Rb2Ba22Si8O39 (P4/m, no. 83), native oxygen interstitial (O(i))
functional: r2SCAN meta-GGA
volume that one added O atom takes up: -11.6 Å³